Simulation summary

We ran r²SCAN+rVV10 on GePS (space group Pnna) (at 600 K) and found that its median speed (heat carriers along the best direction) is 2.5 km/s and its median lifetime (heat carriers along the best direction) is 10 ps.
When K2SnO3 (potassium stannate) (space group Pnma, orthorhombic) (at T = 300 K) is calculated with DFT (r2SCAN), the median speed (heat carriers along the worst direction) is 1.5 km/s and the median lifetime (heat carriers along the worst direction) is 1.8 ps.
We ran r²SCAN+U on rhombohedral iron(III) sulfate (at T = 300 K) and found that its median speed (heat carriers) is 2.4 km/s.
We ran r²SCAN+rVV10 on AgBaGdS3 (space group Cmcm, orthorhombic) (at T = 300 K) and found that its median speed (heat carriers along the worst direction) is 1.5 km/s and its median lifetime (heat carriers along the worst direction) is 15 ps.
When IrO6Pt2 (space group C2/m, monoclinic) (at T = 300 K) is calculated with r²SCAN+rVV10, the median speed (heat carriers along the worst direction) is 1.0 km/s and the median lifetime (heat carriers along the worst direction) is 68 ps.
We ran r²SCAN+rVV10 on CrMn2Se6 (space group C2/m, monoclinic) (at T = 600 K) and found that its median speed (heat carriers along the best direction) is 1.9 km/s and its median lifetime (heat carriers along the best direction) is 9.1 ps.
We ran DFT (r2SCAN) on O12Rb2TeW3 (space group P31c, trigonal) (at T = 300 K) and found that its median speed (heat carriers along the best direction) is 1.4 km/s and its median lifetime (heat carriers along the best direction) is 3.2 ps.
We ran r²SCAN+rVV10 on Ag3C2O6 (space group P-1, triclinic) (at T = 300 K) and found that its median speed (heat carriers along the best direction) is 1.7 km/s and its median lifetime (heat carriers along the best direction) is 3.3 ps.